According to HSE06, α-MnS [Fm-3m] has a conventional cell volume (8 atoms) of 141.0 Å³ and a volume per atom of 17.63 Å³.
According to PET-OMat-S (machine-learned potential), Ru4GeSi3 [R3] has a conventional cell volume (hexagonal axes, 24 atoms) of 326.7 Å³.
According to r2SCAN+rVV10, Hg2In2ClF [Pmc21] has a conventional cell volume of 285.0 Å³ and a number of atoms in the cell of 12.
According to B3LYP, Pt [Fm-3m] has a conventional cell volume of 64.44 Å³ and a number of atoms in the cell of 4.
At the r2SCANh level, InTi<sub>7</sub>NbSi<sub>15</sub>O<sub>48</sub> [P1] shows a conventional cell volume (72 atoms) of 852.5 Å³.
At the r2SCAN level, Ba<sub>2</sub>CaWO<sub>6</sub> [C2/m] shows a conventional cell volume of 296.7 Å³, a number of formula units Z of 2 and a volume per atom of 14.83 Å³.
At the r2SCAN+U level, K3Ni2Cl2F5 [I4/mmm] shows a conventional cell volume (Z = 2) of 393.8 Å³.
At the r2SCAN level, Mg<sub>3</sub>TaO<sub>5</sub> [Pmma] shows a conventional cell volume (Z = 8) of 778.3 Å³ and a volume per atom of 10.81 Å³.